First-principles data

GGA-PBEsol predicts that CsDyO2 (space group R-3m) (remark: another spin order may be lower) has a net magnetic moment of 5.0 μB/formula unit.
r²SCAN+rVV10 gives PdPtSn2Se2 (space group P21) a magnetic moment of 0.00 μB/formula unit.